{"compound": "F₃O₄PSn₃", "space_group": "R3", "method": "at 0 K, r2SCAN", "maximum clamped Pockels coefficient r^S [pm/V]": 6.53, "maximum ratio of clamped n³r to the dielectric constant in the field direction [pm/V]": 2.18, "maximum clamped electro-optic figure of merit n³r [pm/V]": 40.5}